r2SCAN+rVV10 run on TeSe2 (space group C2) finished: cell volume = 173.4 Å³, number of formula units Z = 2
LDA run on PbSn2ZnTe4 (space group Pmm2) finished: cell volume (8 atoms) = 232.1 Å³
revPBE+D3(BJ) run on InAl2Sb2As (space group P3m1) finished: cell volume = 169.7 Å³, number of atoms in the cell = 6, volume per atom = 28.28 Å³
PET-OMat-S (machine-learned potential) run on RbLaIn2Cl6 (space group R3) finished: cell volume (hexagonal axes) = 1138 Å³, number of atoms in the cell = 30
vdW-DF-cx run on MgHgTe2 (space group P-4m2) finished: cell volume = 137.8 Å³, number of formula units Z = 1
r2SCAN run on NaLaSn2(P2S6)2 (space group P1) finished: cell volume = 471.8 Å³, number of atoms in the cell = 20, volume per atom = 23.59 Å³
rSCAN run on SnHfO3 (space group R-3c) finished: cell volume (hexagonal axes) = 408.3 Å³, number of formula units Z = 6
LDA run on o-LuFeO3 finished: cell volume = 190.2 Å³, number of atoms in the cell = 20
vdW-DF-cx run on Li2ZnO2 (space group P21/c) finished: cell volume (20 atoms) = 206.9 Å³
PET-OMat-S (machine-learned potential) run on CoFe7 (space group Fm-3m) finished: cell volume (Z = 4) = 339.6 Å³
r2SCAN+rVV10 run on Sc2SnF8 (space group P4/nmm) finished: cell volume (22 atoms) = 378.6 Å³
r2SCAN+D3(BJ) run on C8H26Al2N4 (space group P-1) finished: cell volume (40 atoms) = 326.5 Å³
r2SCAN run on LuHfTaO6 (space group Pc) finished: cell volume = 210.6 Å³, number of formula units Z = 2
r2SCAN run on AgTaP2O6(P2O7) (space group P212121) finished: cell volume (Z = 4) = 1029 Å³
LDA run on NiAuSn4 (space group P4/mmm) finished: cell volume = 130.1 Å³, number of atoms in the cell = 6, volume per atom = 21.68 Å³
r2SCAN+rVV10 run on CaGa2 (space group P63/mmc) finished: cell volume (Z = 2) = 124.0 Å³
r2SCAN+U run on Na2CePuBr8 (space group P2/m) finished: cell volume (Z = 1) = 415.2 Å³
PBE run on K2Pd3Te4 (space group Fddd) finished: cell volume (Z = 8) = 2256 Å³
r2SCAN run on Al2NP (space group P-4m2) finished: cell volume (4 atoms) = 59.21 Å³
vdW-DF2 run on Ag4SiCO6 (space group Pm) finished: cell volume = 167.0 Å³, number of atoms in the cell = 12, volume per atom = 13.91 Å³
r2SCAN run on Ru6Al5Pb (space group Cmmm) finished: cell volume (24 atoms) = 337.9 Å³, volume per atom = 14.08 Å³
PET-OMat-S (machine-learned potential) run on NbMo4 (space group R-3m) finished: cell volume (hexagonal axes) = 243.5 Å³, number of formula units Z = 3
r2SCAN run on 2H-NaTaS2 finished: cell volume = 141.3 Å³, number of atoms in the cell = 8
HSE06 run on CuHg2GaTeS3 (space group Cm) finished: cell volume (Z = 2) = 389.8 Å³, volume per atom = 24.36 Å³
r2SCAN run on LaScRu2O6 (space group R3) finished: cell volume (hexagonal axes, 30 atoms) = 367.4 Å³, volume per atom = 12.25 Å³
r2SCAN run on Sc2CuGa8 (space group P4/mmm) finished: cell volume = 184.0 Å³, number of atoms in the cell = 11, volume per atom = 16.73 Å³
r2SCAN run on PdPt3Hg2Te6 (space group P-3m1) finished: cell volume (Z = 1) = 303.9 Å³
BEEF-vdW run on wurtzite BAs (space group P63mc) finished: cell volume (Z = 2) = 56.16 Å³
rev-vdW-DF2 run on Pd4H3 (space group R-3m) finished: cell volume (hexagonal axes, 21 atoms) = 202.7 Å³
LDA run on β-gallium selenide finished: cell volume (8 atoms) = 188.9 Å³, volume per atom = 23.61 Å³
r2SCAN run on Hf4NbC4N (space group C2/m) finished: cell volume = 241.0 Å³, number of atoms in the cell = 20
PBE+D3 run on BaPb2Sb2 (space group Cmc21) (remark: doubtful: it relaxed to a cell whose proportions differ from the given one's by over 8%) finished: cell volume (20 atoms) = 741.9 Å³